{"formula": "dolomite-type MgSnB₂O₆", "xc": "r2SCANh, of the electrons alone, at long wavelengths", "Δn": 0.113, "real part of the refractive index": 1.756}
{"formula": "lithium carbodiimide", "sg": "I4/mmm, #139", "xc": "r2SCAN, of the electrons alone, at long wavelengths", "Δn": 0.413, "real part of the refractive index": 1.620}
{"formula": "zinc tungstate", "sg": "P2/c, #13", "xc": "HSE06, of the electrons alone, at long wavelengths", "Δn": 0.141, "real part of the refractive index": 2.107, "expt.": "refractive index = 2.19 (single crystal, at 633 nm)"}
{"formula": "ZnInAsTe", "sg": "R3m", "xc": "r2SCANh, of the electrons alone, at long wavelengths", "Δn": 0.037, "real part of the refractive index": 3.073}
{"formula": "V₃KO₇", "sg": "C2/m, #12", "xc": "HSE06, on the structure from r2SCAN, of the electrons alone, at long wavelengths", "Δn": 0.665, "real part of the refractive index": 2.205}
{"formula": "cesium tetrafluoroarsenate(III)", "sg": "P2₁, #4", "xc": "PBE0, of the electrons alone, at long wavelengths", "Δn": 0.057, "real part of the refractive index": 1.427}
{"formula": "Zn₄SiO₆", "sg": "P2₁, #4", "xc": "r2SCAN, of the electrons alone, at long wavelengths", "Δn": 0.030, "real part of the refractive index": 1.832}
{"formula": "KCuZnTe2", "sg": "I-4m2", "xc": "r2SCAN, of the electrons alone, at long wavelengths", "Δn": 0.264, "real part of the refractive index": 2.583}
{"formula": "TiZrZn₂N₄", "sg": "Pmc2₁, #26", "xc": "r2SCAN, of the electrons alone, at long wavelengths", "Δn": 0.123, "real part of the refractive index": 2.634}
{"formula": "Ti₂PbBaO₆", "sg": "P3m1, #156", "xc": "r2SCANh, of the electrons alone, at long wavelengths", "Δn": 0.084, "real part of the refractive index": 2.355}
{"formula": "melilite-type strontium zinc silicate", "xc": "r2SCAN0, of the electrons alone, at long wavelengths", "Δn": 0.007, "real part of the refractive index": 1.634}
{"formula": "Ruddlesden–Popper Zr₂Ba₃O₇", "xc": "r2SCAN, of the electrons alone, at long wavelengths", "Δn": 0.016, "real part of the refractive index": 2.065}
{"formula": "GeSi7", "sg": "P-43m", "xc": "r2SCAN, of the electrons alone, at long wavelengths", "Δn": 0.000, "real part of the refractive index": 3.469}